## SrYCuSe<sub>2</sub>S in Cmcm
r2SCAN results
percentage lattice strain Δa/a at 1% volume dilatation: 0.28
percent change in lattice parameter b per 1% change in volume: 0.41
axial strain ε<sub>c</sub> (%) at a volume strain of 1%: 0.31

## Ga(NH<sub>3</sub>)F<sub>3</sub> in Aem2
r2SCAN+rVV10 results
percentage lattice strain Δa/a at 1% volume dilatation: 0.19
percent change in lattice parameter b per 1% change in volume: 0.15
axial strain ε<sub>c</sub> (%) at a volume strain of 1%: 0.66